First-principles data

bilayer with MoSe2 on top of GaTe by r²SCAN+rVV10 → binding energy Eb 14.4 meV/Å², interlayer separation 3.68 Å, interface dipole Δ 0.0737 eV
bilayer with MoSTe on top of GaS by r²SCAN+rVV10 → binding energy Eb 14.8 meV/Å², interlayer separation 3.72 Å, interface dipole Δ 0.000254 eV